DFT results

Compound, Space group, Functional, Remark, Result
C12H8N6O2S, C2/c, r2SCAN+rVV10, -, average Bader volume of C 10.5 Å³; average Bader volume of H 6.2 Å³; average Bader volume of O 17.4 Å³; average Bader volume of N 13.0 Å³; average Bader volume of S 4.4 Å³
CuRhSnS4, Imma, r2SCAN with spin–orbit coupling, "The undoped crystal's own electrons and holes change the coefficient by 10 μV/K or more up to 10¹⁸ per cm³ at 600 K and up to 10¹⁹ at 900 K, and the second set's often at heavier doping and lower temperature too. Those values, of which some even have their sign reversed, hang on the gap, and on giving electrons and holes the same relaxation time. r2SCAN usually makes a gap too narrow. HSE06 gives these bands a gap of 1.55 eV", Seebeck coefficient at zero doping and T = 600 K -410 μV/K; Seebeck coefficient at zero doping and T = 900 K -356 μV/K
amorphous silicon yttrium boron oxynitride (Si0.55Y0.4B0.05O0.833N0.628), -, r2SCAN+rVV10, a learned potential made the glass, mean Born effective charge of boron 1.94 e; mean Born effective charge of nitrogen -2.46 e; mean Born effective charge of oxygen -2.11 e; mean Born effective charge of silicon 3.15 e; mean Born effective charge of yttrium 3.68 e
MgSc2Nb3N6, C2/m, r2SCAN meta-GGA, -, R at λ = 450 nm 42 %; R at λ = 550 nm 51 %; R at λ = 633 nm 59 %; R at λ = 650 nm 59 %
BaAuAs, P63/mmc, r2SCAN with spin–orbit coupling, "The undoped crystal's own electrons and holes change the coefficient by 10 μV/K or more up to 10²⁰ per cm³ at 300 K, up to 10²⁰ at 600 K and up to 10²⁰ at 900 K, and the second set's often at heavier doping and lower temperature too. Those values, of which some even have their sign reversed, hang on the overlap, and on giving electrons and holes the same relaxation time. r2SCAN can close a real gap", undoped Seebeck coefficient α at 600 K (scattering rate ∝ DOS) -1 μV/K; undoped Seebeck coefficient α at 900 K (scattering rate ∝ DOS) 2 μV/K
RbZn2(BO3)Cl2, R32, r2SCAN meta-GGA, -, average self-force constant of Rb 29 N/m; average self-force constant of Zn 182 N/m; average self-force constant of B 633 N/m; average self-force constant of O 354 N/m; average self-force constant of Cl 58 N/m
Bi2Se, P-3m1, r2SCAN+rVV10, -, decomposition energy (negative if stable) 19 meV/atom; DOS at the Fermi level 0.10 per eV per atom
MgV2Ru3, P4/mmm, r2SCAN meta-GGA, -, elastic shear modulus 111 GPa; E-modulus 280 GPa; Poisson's ratio (μ) 0.26; crystal density 8.55 g cm⁻³; K 193 GPa; universal anisotropy factor AU 0.09
AlSeF7, P1, r2SCAN meta-GGA, -, elastic shear modulus 9 GPa; E-modulus 22 GPa
V4Si2N, Pbam, r2SCAN meta-GGA, "metallic, and in good metals electrons carry most of the heat", Pugh's ratio B/G 1.58; compressional wave velocity 8.48 km/s; shear wave velocity 4.97 km/s; average elastic wave velocity vm 5.51 km/s; Debye temperature 717 K; minimum lattice thermal conductivity 2.0 W/(m K)
La2RhIn8, P4/mmm, r2SCAN meta-GGA, -, root-mean-square displacement of La along one axis at 298 K 0.078 Å; root-mean-square displacement of Rh along one axis at 298 K 0.083 Å; root-mean-square displacement of In along one axis at 298 K 0.107 Å
AgHf(BO3)2, C2/c, r2SCAN meta-GGA, -, computed Eg^dir 0.66 eV; bandgap calculated with spin–orbit coupling (SOC) 0.56 eV